Simulation summary

LuThTaO6 [Cm] by r2SCANh -> unit cell volume (Z = 2) 232.6 Å³